Calculated properties

DFT (r2SCAN) run on Ca2Rh2Ge (space group C2/c) finished: single-crystal elastic constant C46 = 5.8 GPa
DFT (r2SCAN) run on TbPdSb (space group P63/mmc) finished: single-crystal elastic constant C11 = 173 GPa, single-crystal elastic constant C12 = 120 GPa, single-crystal elastic constant C13 = 57.3 GPa, single-crystal elastic constant C33 = 105 GPa, single-crystal elastic constant C44 = 34.2 GPa
r²SCAN+U run on MgV4O8 (space group C2) finished: single-crystal elastic constant C11 = 216 GPa, single-crystal elastic constant C12 = 114 GPa, single-crystal elastic constant C13 = 102 GPa, single-crystal elastic constant C22 = 168 GPa, single-crystal elastic constant C23 = 93.6 GPa, single-crystal elastic constant C33 = 201 GPa
DFT (r2SCAN) run on SrSiO3 (space group P-1) finished: single-crystal elastic constant C24 = 0.8 GPa, single-crystal elastic constant C25 = 2.7 GPa, single-crystal elastic constant C26 = -10.3 GPa, single-crystal elastic constant C34 = -9.4 GPa, single-crystal elastic constant C35 = 11.6 GPa, single-crystal elastic constant C36 = -0.7 GPa
DFT (r2SCAN) run on tetragonal HfTi8 (space group I4/mmm) finished: single-crystal elastic constant C11 = 182 GPa, single-crystal elastic constant C12 = 51.6 GPa, single-crystal elastic constant C13 = 97.6 GPa, single-crystal elastic constant C33 = 133 GPa, single-crystal elastic constant C44 = 66.9 GPa, single-crystal elastic constant C66 = 20.1 GPa
DFT (r2SCAN) run on monoclinic BeSnAsP (space group Cc) finished: single-crystal elastic constant C11 = 150 GPa, single-crystal elastic constant C12 = 22.3 GPa, single-crystal elastic constant C13 = 48.1 GPa, single-crystal elastic constant C22 = 151 GPa, single-crystal elastic constant C23 = 48.0 GPa, single-crystal elastic constant C33 = 122 GPa
r²SCAN+rVV10 run on tetragonal InAlSe2 (space group I4/mcm) finished: single-crystal elastic constant C11 = 68.0 GPa, single-crystal elastic constant C12 = 25.0 GPa, single-crystal elastic constant C13 = 13.9 GPa, single-crystal elastic constant C33 = 101 GPa, single-crystal elastic constant C44 = 28.2 GPa, single-crystal elastic constant C66 = 19.6 GPa
DFT (r2SCAN) run on rhombohedral Sc4MgAg2Zn (space group R-3m) finished: single-crystal elastic constant C11 = 133 GPa, single-crystal elastic constant C12 = 56.2 GPa, single-crystal elastic constant C13 = 39.7 GPa, single-crystal elastic constant C33 = 146 GPa, single-crystal elastic constant C44 = 27.0 GPa, single-crystal elastic constant C14 = -11.7 GPa
r²SCAN+U+rVV10 run on triclinic C12H18Dy2N2NiO20 (space group P-1) finished: single-crystal elastic constant C44 = 3.8 GPa, single-crystal elastic constant C55 = 13.6 GPa, single-crystal elastic constant C66 = 13.6 GPa, single-crystal elastic constant C14 = 0.5 GPa, single-crystal elastic constant C15 = -10.6 GPa, single-crystal elastic constant C16 = -14.3 GPa
DFT (r2SCAN) run on rhombohedral Sr2Hf7O16 (space group R-3) finished: single-crystal elastic constant C11 = 319 GPa, single-crystal elastic constant C12 = 141 GPa, single-crystal elastic constant C13 = 128 GPa, single-crystal elastic constant C33 = 343 GPa, single-crystal elastic constant C44 = 107 GPa, single-crystal elastic constant C14 = 1.1 GPa
r²SCAN+rVV10 run on orthorhombic CrIrTe (space group Cmcm) finished: single-crystal elastic constant C44 = 24.5 GPa, single-crystal elastic constant C55 = 87.6 GPa, single-crystal elastic constant C66 = 19.6 GPa
r²SCAN+U run on Y4MgMn3O12 (space group P-1) finished: single-crystal elastic constant C45 = -2.3 GPa, single-crystal elastic constant C46 = 0.9 GPa, single-crystal elastic constant C56 = -0.4 GPa
r²SCAN+rVV10 run on monoclinic Sr4Se3S (space group P2/c) finished: single-crystal elastic constant C44 = 40.8 GPa, single-crystal elastic constant C55 = 40.8 GPa, single-crystal elastic constant C66 = 32.3 GPa, single-crystal elastic constant C15 = -12.0 GPa, single-crystal elastic constant C25 = 11.9 GPa, single-crystal elastic constant C35 = 0.0 GPa
DFT (r2SCAN) run on monoclinic Zn2AlAsO6 (space group C2/c) finished: single-crystal elastic constant C46 = 7.9 GPa
DFT (r2SCAN) run on orthorhombic La2Co2SiC (space group Immm) finished: single-crystal elastic constant C44 = 14.4 GPa, single-crystal elastic constant C55 = 21.0 GPa, single-crystal elastic constant C66 = 40.1 GPa
DFT (r2SCAN) run on rhombohedral La4Ge3S12 (space group R3c) finished: single-crystal elastic constant C11 = 75.3 GPa, single-crystal elastic constant C12 = 43.3 GPa, single-crystal elastic constant C13 = 35.3 GPa, single-crystal elastic constant C33 = 94.5 GPa, single-crystal elastic constant C44 = 23.2 GPa, single-crystal elastic constant C14 = 2.5 GPa